First-principles data

formula, space group, method, result
CdGa4P4Se, R3m, HSE06, "unit cell volume (hexagonal axes, 30 atoms) 653.7 Å³"
Ti6TaPd9, P4/mmm, r2SCAN, unit cell volume (Z = 1) 249.3 Å³
TiNiCo6, I4/mmm, EAM (force field), unit cell volume 190.2 Å³; number of atoms in the cell 16; volume per atom 11.89 Å³
β-Nb3Br8, -, vdW-DF2, "unit cell volume (hexagonal axes, 66 atoms) 1892 Å³"
In3GaN2Sb2, C2/m, PET-OMat-S (machine-learned potential), unit cell volume 336.9 Å³; number of formula units Z 2
NiW2, Fm-3m, PBEsol, unit cell volume 186.3 Å³; number of formula units Z 4
GeSi5, P3m1, GFN1-xTB (tight binding), unit cell volume (Z = 1) 134.0 Å³
Ba3Zn2Sn3, Cmcm, r2SCAN, unit cell volume (Z = 4) 1012 Å³; volume per atom 31.63 Å³
BaMg2As2, Fddd, r2SCAN, unit cell volume 1095 Å³; number of formula units Z 8
CoAl2, Cmcm, HSE12s, unit cell volume 149.5 Å³; number of formula units Z 4
K2Li2ZrTe4, C222, PBEsol, unit cell volume 595.5 Å³; number of formula units Z 2
Cu2InTe3, Cc, r²SCAN+rVV10, unit cell volume 668.2 Å³; number of atoms in the cell 24
Ti3MoAl4, C2/m, r2SCAN, unit cell volume 251.0 Å³; number of formula units Z 2
Cs2Cu2SnSe2S2, C2/m, r²SCAN+rVV10, unit cell volume 962.6 Å³; number of formula units Z 4; volume per atom 26.74 Å³
InGa2As3, Imm2, GFN1-xTB (tight binding), unit cell volume 292.9 Å³; number of formula units Z 2; volume per atom 24.41 Å³
defect chalcopyrite HgGa2S4, I-4, r²SCAN+rVV10, unit cell volume (14 atoms) 313.3 Å³
BaLuO6I, P312, PBEsol+D3(BJ), unit cell volume 146.8 Å³; number of atoms in the cell 9
Ga3Al2N2Sb3, Cm, PET-OMat-S (machine-learned potential), unit cell volume 413.4 Å³; number of formula units Z 2
Li2NbF6, P-31m, PET-OMAD-S (machine-learned potential), unit cell volume (Z = 1) 96.93 Å³; volume per atom 10.77 Å³
Ti2In, P6_3/mmc, vdW-DF3-opt2, unit cell volume 108.7 Å³; number of atoms in the cell 6
AgCu2SbS4, I-42m, r2SCAN, unit cell volume (Z = 2) 333.0 Å³; volume per atom 20.81 Å³
Sb2S3, C2/m, SevenNet-0+D3(BJ) (machine-learned potential), unit cell volume 461.7 Å³; number of formula units Z 4
beta-V2O5, P21/m, PBE+D3(BJ), unit cell volume 162.2 Å³; number of atoms in the cell 14
CaAl2Se4, Fd-3m, r2SCAN, unit cell volume (Z = 8) 1379 Å³; volume per atom 24.62 Å³
RbCdClBr2, P2_1/m, LDA, unit cell volume (Z = 2) 296.1 Å³
CsRbNbI6, F-43m, vdW-DF3-opt1, unit cell volume 1425 Å³; number of atoms in the cell 36
Ga6AlN3Sb4, R3m, r2SCAN, "unit cell volume (hexagonal axes, Z = 3) 876.4 Å³; volume per atom 20.87 Å³"
Sn2OSe, Pnma, r2SCAN, unit cell volume (16 atoms) 373.0 Å³
FePtNi3, I4mm, PET-OMat-S (machine-learned potential), unit cell volume 120.9 Å³; number of atoms in the cell 10; volume per atom 12.09 Å³
C40 VSi2, -, LDA, unit cell volume (Z = 3) 109.5 Å³
Mg2HfNb6O11, P-3m1, r2SCAN, unit cell volume (20 atoms) 242.4 Å³; volume per atom 12.12 Å³
alpha-MoB2, P6/mmm, r²SCAN-L, unit cell volume 26.45 Å³; number of formula units Z 1